Crystal & Symmetry & Functional & Remark & Result \\
\hline
tetragonal AsCuPd5 & P4/mmm & DFT (r2SCAN) & - & total magnetic moment per formula unit 0.00 μB \\
MoRh2Al3 & P4/mmm & DFT (r2SCAN) & another spin order may be lower & net magnetic moment 0.59 μB/formula unit \\
D019 InNi3 & - & DFT (r2SCAN) & other calculations of this phase find no net moment & total spin moment 0.82 μB/formula unit \\
Ba3FeSb2O6 & P-3m1 & PBEsol+SOC & another spin order may be lower & total magnetic moment 4.03 μB per formula unit \\
Co6BSn2 & Fm-3m & rSCAN & doubtful: the run may have ended in a false, metastable or unconverged electronic or spin state; other calculations of this phase find no net moment & magnetic moment 6.44 μB per formula unit \\
Sc3C4 & P4/mnc & revTPSS & - & magnetic moment 0.00 μB/formula unit \\
cubic CrO6PbSnSr & F-43m & DFT (r2SCAN) & another spin order may be lower & total magnetic moment 2.0 μB per formula unit \\
tetragonal HfN2Tm & I41/amd & DFT (r2SCAN) & 4f moments left out & total magnetic moment 0.00 μB per formula unit \\
monoclinic O12Os2Sr3Tc2 & C2 & DFT (r2SCAN) & - & total spin moment per formula unit 0.00 μB \\
triclinic Ag16Hg8NiO32Si7 & P1 & DFT (r2SCAN) & - & total spin moment per formula unit 0.00 μB \\
K2InPu3O12 & C2 & DFT (r2SCAN) & - & magnetic moment 5.00 μB per formula unit \\
LiCr3O8 & Pnnm & hybrid DFT (HSE06) & - & net magnetic moment 0.00 μB per formula unit \\